First-principles data

| compound | symmetry | functional | result |
|---|---|---|---|
| Rb3LaAc2Se6 | C2/m, no. 12 | r²SCAN+rVV10 | Ac 5f PDOS per atom integrated over occupied states 0.5; Ac 5f-band center vs. VBM (occupied states) -1.78 eV; Se 4p PDOS per atom integrated over occupied states 4.8; Se 4p-band center vs. VBM (occupied states) -0.91 eV |
| Li2CdSiO4 | Pnma, no. 62 | DFT-r2SCAN | calculated direct gap E_g^dir 3.61 eV |
| YIr2Si2 | I4/mmm, no. 139 | DFT-r2SCAN | room-temperature resistivity 18.0 μΩ·cm |
| KCaBiCl6 | P-31c, no. 163 | r²SCAN+rVV10 | V_zz(Cl) 8.30 ×10²¹ V/m²; asymmetry parameter of the electric field gradient at Cl 0.50; Cl NQCC (absolute value) 16.4 MHz; highest nuclear quadrupole resonance frequency of chlorine 8.53 MHz |